tetragonal Ca2Pd3CuSn4 in P-4m2, tetragonal was studied in r2SCAN, where its energy above hull (E_hull) equals 40 meV atom⁻¹, its atomization energy per atom equals 3.93 eV per atom, its density of states at the Fermi energy equals 0.41 per eV per atom, its γ_bare equals 9.6 mJ/(mol K²), its ρ equals 7.06 g/cm3 and its heat of formation with spin-orbit effects included equals -0.590 eV per atom. Within r2SCAN, monoclinic Ir3Ge2P2 in P2_1/c, monoclinic is found to have an energy above hull (E_hull) of 96 meV atom⁻¹, an atomization energy per atom of 5.58 eV per atom, a density of states at the Fermi energy of 0.35 per eV per atom, a γ_bare of 5.74 mJ/(mol K²), a ρ of 11.21 g/cm3 and a heat of formation with spin-orbit effects included of -0.437 eV per atom. Cr2Ir in Fd-3m was studied in r2SCAN, where its energy above hull (E_hull) equals 212 meV atom⁻¹, its atomization energy per atom equals 4.65 eV per atom, its density of states at the Fermi energy equals 0.63 per eV per atom, its γ_bare equals 4.44 mJ/(mol K²), its ρ equals 13.5 g/cm3 and its heat of formation with spin-orbit effects included equals 0.049 eV per atom. rhombohedral CaLa2Ni9 in R-3m, rhombohedral was studied in r2SCAN, where its energy above hull (E_hull) equals 21 meV atom⁻¹, its atomization energy per atom equals 4.52 eV per atom, its density of states at the Fermi energy equals 0.56 per eV per atom, its γ_bare equals 15.8 mJ/(mol K²) and its ρ equals 7.94 g/cm3. Within r2SCAN, tetragonal PbBiInO6 in P4_2nm, tetragonal is found to have an energy above hull (E_hull) of 15 meV atom⁻¹, an atomization energy per atom of 3.92 eV per atom, a density of states at the Fermi energy of 0.019 per eV per atom, a γ_bare of 0.36 mJ/(mol K²), a ρ of 8.51 g/cm3 and a heat of formation with spin-orbit effects included of -1.111 eV per atom. Within r2SCAN, MgRh2In in Fm-3m is found to have an energy above hull (E_hull) of 0.0 meV atom⁻¹, an atomization energy per atom of 4.35 eV per atom, a density of states at the Fermi energy of 0.32 per eV per atom, a γ_bare of 3.04 mJ/(mol K²) and a ρ of 9.20 g/cm3. Within r2SCAN, Sr3InAlSi2 in Imm2 is found to have an energy above hull (E_hull) of 34 meV atom⁻¹, an atomization energy per atom of 3.46 eV per atom, a density of states at the Fermi energy of 0.27 per eV per atom, a γ_bare of 4.41 mJ/(mol K²) and a ρ of 3.77 g/cm3. Within r2SCAN, tetragonal Lu2HfIr3 in P4/mmm, tetragonal is found to have an energy above hull (E_hull) of 2 meV atom⁻¹, an atomization energy per atom of 7.09 eV per atom, a density of states at the Fermi energy of 0.37 per eV per atom, a γ_bare of 5.22 mJ/(mol K²), a ρ of 16.75 g/cm3 and a heat of formation with spin-orbit effects included of -1.018 eV per atom. rhombohedral CoPd12Cu6 in R-3, rhombohedral was studied in r2SCAN, where its energy above hull (E_hull) equals 28 meV atom⁻¹, its atomization energy per atom equals 4.13 eV per atom, its density of states at the Fermi energy equals 0.78 per eV per atom, its γ_bare equals 35.1 mJ/(mol K²) and its ρ equals 10.87 g/cm3. Within r2SCAN, Fe3Ni in I4/mmm is found to have an energy above hull (E_hull) of 74 meV atom⁻¹, an atomization energy per atom of 4.65 eV per atom, a density of states at the Fermi energy of 0.74 per eV per atom, a γ_bare of 6.92 mJ/(mol K²) and a ρ of 8.05 g/cm3. Within r2SCAN, PdRuTe4 in P21/c is found to have an energy above hull (E_hull) of 54 meV atom⁻¹, an atomization energy per atom of 3.56 eV per atom, a density of states at the Fermi energy of 0.72 per eV per atom, a γ_bare of 10.20 mJ/(mol K²), a ρ of 8.43 g/cm3 and a heat of formation with spin-orbit effects included of -0.303 eV per atom. Within r2SCAN, Tb2Ni5C3 in P4/mbm is found to have an energy above hull (E_hull) of 0.0 meV atom⁻¹, a density of states at the Fermi energy of 0.28 per eV per atom, a γ_bare of 6.6 mJ/(mol K²) and a ρ of 8.45 g/cm3. rhombohedral Sr2PtAlO6 in R-3m, rhombohedral was studied in r2SCAN, where its energy above hull (E_hull) equals 41 meV atom⁻¹, its atomization energy per atom equals 5.29 eV per atom, its density of states at the Fermi energy equals 0.20 per eV per atom, its γ_bare equals 4.8 mJ/(mol K²), its ρ equals 6.70 g/cm3 and its heat of formation with spin-orbit effects included equals -2.315 eV per atom. Within r2SCAN, Yb2RhIrO6 in C2/m is found to have an energy above hull (E_hull) of 53 meV atom⁻¹, an atomization energy per atom of 5.52 eV per atom, a density of states at the Fermi energy of 0.74 per eV per atom, a γ_bare of 17.3 mJ/(mol K²), a ρ of 11.06 g/cm3 and a heat of formation with spin-orbit effects included of -2.177 eV per atom. rhombohedral Fe6Pd12Au in R-3, rhombohedral was studied in r2SCAN, where its energy above hull (E_hull) equals 40 meV atom⁻¹, its atomization energy per atom equals 4.36 eV per atom, its density of states at the Fermi energy equals 0.61 per eV per atom, its γ_bare equals 27.4 mJ/(mol K²), its ρ equals 10.98 g/cm3 and its heat of formation with spin-orbit effects included equals -0.121 eV per atom. Ba3YB24 in P4/mmm was studied in r2SCAN, where its energy above hull (E_hull) equals 0.0 meV atom⁻¹, its atomization energy per atom equals 6.17 eV per atom, its density of states at the Fermi energy equals 0.05 per eV per atom, its γ_bare equals 3.1 mJ/(mol K²) and its ρ equals 4.20 g/cm3.